Measured properties

## Mn3Ga (I4/mmm, D0_22, 4d site, c-axis component, for Mn, along c)
Lab-measured results
ordered moment: 2.08 μB

## Mn2TiO4 (α, Mn I site, for Mn)
Lab-measured results
ordered moment: 4.9 μB

## HoNi2Ge2 (for Ho)
Lab-measured results
ordered moment: 8 μB

## AlCMn3 (for Mn)
Lab-measured results
ordered moment: 1.25 μB

## NiS (P63/mmc, NiAs type, low-temperature phase, approximate, for Ni)
Lab-measured results
ordered moment: 1.7 μB